DFT results

According to r2SCAN+U, Cu6HfO8 in Fm-3m has a net magnetic moment per magnetic atom with unconstrained spin directions of 0.00 Bohr magnetons.